Computed values

| Compound | Space group | System | Method | Result |
|---|---|---|---|---|
| PdHgRh2O6 | No. 65 | - | PBEsol+DMFT | maximum long-time d-shell magnetic moment in the paramagnetic phase 0.283 μ_B; largest instantaneous d-shell moment m_inst 1.322 μ_B |
| Cu5Fe | Cmmm | - | PBEsol+DMFT | maximum long-time d-shell magnetic moment in the paramagnetic phase 2.449 μ_B; largest instantaneous d-shell moment m_inst 2.637 μ_B |
| Pt4NiAl2Ge3 | No. 38 | - | PBEsol+DMFT | maximum long-time d-shell magnetic moment in the paramagnetic phase 0.043 μ_B; largest instantaneous d-shell moment m_inst 0.943 μ_B; quasiparticle mass enhancement factor m*/mb 1.035 |
| TaRh | P4/mmm | - | PBEsol+DMFT | maximum long-time d-shell magnetic moment in the paramagnetic phase 0.022 μ_B; largest instantaneous d-shell moment m_inst 1.254 μ_B; quasiparticle mass enhancement factor m*/mb 1.035 |
| FeIn2S4 | No. 82 | ε_biax = -1% in the (110) plane | PBEsol+DMFT | maximum long-time d-shell magnetic moment in the paramagnetic phase 3.414 μ_B; largest instantaneous d-shell moment m_inst 3.481 μ_B |
| Ba2Ti5O9 | No. 123 | neutral O vacancy (VO) (site 1 of 4), supercell size: 32 atoms | PBEsol+DMFT | maximum long-time d-shell magnetic moment in the paramagnetic phase 0.320 μ_B; largest instantaneous d-shell moment m_inst 1.494 μ_B |
| NbSi2O6 | P-31m | - | PBEsol+DMFT | maximum long-time d-shell magnetic moment in the paramagnetic phase 0.936 μ_B; largest instantaneous d-shell moment m_inst 1.474 μ_B |
| FePd4 | No. 87 | (110)-oriented surface, 8.6 Å thick | PBEsol+DMFT | maximum long-time d-shell magnetic moment in the paramagnetic phase 3.058 μ_B; largest instantaneous d-shell moment m_inst 3.155 μ_B |